Calculated properties

Compound & Symmetry & Case & experimental value & Functional & Remark & Result \\
\hline
monoclinic As2K3S8Sm & C2/c & - & - & revTPSS & - & formation energy -0.98 eV/atom \\
CaTi$_4$O$_8$ & P-1 & - & - & r2SCAN+U & - & bulk modulus 90 GPa \\
ordered Mg$_{0.5}$Zn$_{0.5}$O & P4/mmm & - & Mg0.5Zn0.5O (alloy): band gap 4.5 eV (film) & DFT (PBEsol) & - & theoretical band gap 1.52 eV \\
Fe2Pd4Pt3 & C2/m & - & - & r2SCAN meta-GGA & - & field gradient Vzz (Fe) -0.59 ×10²¹ V/m² \\
CuSi & Immm & - & - & r2SCAN meta-GGA & - & resistivity rise at 300 K 0.39 % per K; resistivity at 77 K 0.90 μΩ cm; resistivity of 8nm wire along best of three axes at 300 K 14 μΩ cm; current weighted mean free path at 300 K 17 nm; Drude lifetime at 300 K 15 fs; electronic thermal conductivity by Wiedemann Franz at 300 K 98 W/(m K) \\
Hg$_2$GePo$_4$ & I-4 & - & - & r2SCAN+rVV10 & - & volume 35.2 Å³/atom \\
NiCuGa & Cm & - & - & r2SCAN meta-GGA & - & elastic constant (C46) -36.6 GPa \\
ordered Hg$_{0.25}$Zn$_{0.75}$O & Pmn2$_1$ & negative charge carriers (e⁻) & - & HSE06 + spin-orbit coupling & - & Seebeck coefficient at 900 K (doping 1e+18 per cm³) -430 μV/K; Seebeck coefficient at 900 K (doping 1e+19 per cm³) -238 μV/K; Seebeck coefficient at 900 K (doping 1e+20 per cm³) -90 μV/K \\
Li$_6$Ge$_2$O$_7$ & P2$_1$/c & - & - & r2SCAN meta-GGA & - & elastic constant (C44) 51.1 GPa; elastic constant (C55) 39.0 GPa; elastic constant (C66) 47.8 GPa; elastic constant (C15) -5.1 GPa; elastic constant (C25) -4.7 GPa; elastic constant (C35) 15.4 GPa \\
MgTa4N3 & P-3 & - & - & r2SCAN meta-GGA & - & net magnetic moment 0.00 μB/atom \\
glassy LaAlHfSiO$_x$ (La:Al:Hf:Si = 41:28:17:14) & - & - & - & r2SCAN+rVV10 & a learned potential made the glass & harmonic heat capacity (500 K) 0.464 J/(g K); harmonic heat capacity (600 K) 0.481 J/(g K) \\
Ti$_2$Ta$_3$V$_3$O$_{16}$ & P-1 & - & - & HSE06 hybrid DFT & - & theoretical least direct gap 2.42 eV \\
IrO$_2$F & Cc & - & - & r2SCAN meta-GGA & - & plasmonic quality −ε1/ε2 at 633 nm 1.1; sunlight absorbed by an opaque piece 53 %; width of hyperbolic range 0.58 eV; mean interband ε2 from 800 to 2500 nm 34 \\
amorphous Al38Y32Si30 oxynitride with 13% N & - & - & - & r2SCAN+rVV10 & a learned potential made the glass & density 3.71 g/cm³ \\
Al$_3$Pt/amorphous silica & - & - & - & r2SCAN meta-GGA & a learned potential made the glass & effective work function 4.103 eV; work function of the parted electrode 4.263 eV; unrelaxed work of separation 0.870 J/m² \\
SrAcPd2 & Amm2 & - & - & r2SCAN meta-GGA & - & unscreened plasma energy of free electrons 4.04 eV; least unscreened plasma energy over polarisations 3.67 eV; lowest plasmon 6.57 eV; plasmonic quality −ε1/ε2 at 633 nm 0.03; sunlight absorbed by an opaque piece 48 %; daylight through a 10 nm film 36 % \\
(001) AuSn$_2$ surface & C2/c & 10.7 Å film & - & vdW-DF2 & - & work function 4.60 eV \\
Ga$_2$SnTe & I-42d & - & - & r2SCAN+rVV10 & - & density 5.43 g/cm³; energy above competing phases 41 meV/atom; cohesive energy 3.18 eV/atom \\
Y$_2$FeIr$_4$Ge$_3$ & P-4m2 & - & - & r2SCAN meta-GGA & - & states at the Fermi level 0.47 per eV per atom \\
ordered GaP$_{0.8}$As$_{0.2}$ & I-4m2 & - & - & r2SCAN meta-GGA & without LO-TO splitting & highest zone-center phonon frequency 387 cm-1 \\
4H-SiC & - & B at the C position complexed with a missing Si atom & - & HSE06 hybrid DFT & B_C–v_Si(0) can rearrange into a lower defect; B_C–v_Si can rearrange into a lower defect & metastable transition level above valence band (+1/0) 0.04 eV; metastable transition level below conduction band (+1/0) 3.10 eV \\
PtGe on InGaAs2(001) & - & - & - & r2SCAN meta-GGA & - & interface energy 0.72 J/m² \\
film of hexagonal NbAu$_2$ (10-11) on orthorhombic zinc germanium nitride (120) & - & - & - & r2SCAN+rVV10 & - & shortest distance across 1.95 Å; interface dipole 0.10 eV \\
TaRhP & Pnma & - & - & r2SCAN meta-GGA & - & elastic constant (C44) 92.5 GPa; elastic constant (C55) 78.8 GPa; elastic constant (C66) 122 GPa \\